First-principles data

Calculations on electrons in CaSnO3 [R-3] with PBEsol on HSE06 bands yield a 300 K drift mobility of 150 cm²/Vs, a weighted mobility (T = 300 K) of 35 cm²/Vs, a diffusivity D (T = 300 K) of 3.9 cm²/s, a transport lifetime τtr at room temperature of 33 fs, a percent of resistivity from LA and TA phonons (rounded to the nearest 5%) of 0.00 and a conductivity effective mass at room temperature of 0.39 mₑ.
Calculations on p-type carriers in zinc blende cadmium(II) selenide [#216] with PBEsol on HSE06 bands + spin-orbit coupling yield a 300 K drift mobility of 58 cm²/Vs, a weighted mobility (T = 300 K) of 66 cm²/Vs, a diffusivity D (T = 300 K) of 1.5 cm²/s, a transport lifetime τtr at room temperature of 24 fs, a percent of resistivity from LA and TA phonons (rounded to the nearest 5%) of 10 and a conductivity effective mass at room temperature of 0.73 mₑ.
With PBEsol on HSE06 bands + spin-orbit coupling, we obtain for p-type carriers in t-zirconium oxide (remark: The mobility isn't shown to be converged with the carriers' mesh of wavevectors; At their thermal speed the carriers would travel less than 0.5 nm between collisions, so transport in bands, which the calculation assumes, doesn't hold) a 300 K drift mobility of 3.6 cm²/Vs, a weighted mobility (T = 300 K) of 94 cm²/Vs, a diffusivity D (T = 300 K) of 0.093 cm²/s, a transport lifetime τtr at room temperature of 4.0 fs, a conductivity effective mass at room temperature of 2.0 mₑ and a DOS effective mass including valley degeneracy at room temperature of 8.8 mₑ.
Calculations on holes in TeO3 [R-3c] with PBEsol on HSE06 bands (remark: At their thermal speed the carriers would travel less than 0.5 nm between collisions, so transport in bands, which the calculation assumes, doesn't hold) yield a 300 K drift mobility of 4.0 cm²/Vs, a weighted mobility (T = 300 K) of 110 cm²/Vs, a diffusivity D (T = 300 K) of 0.10 cm²/s, a transport lifetime τtr at room temperature of 7.9 fs, a percent of resistivity from LA and TA phonons (rounded to the nearest 5%) of 15 and a conductivity effective mass at room temperature of 3.5 mₑ.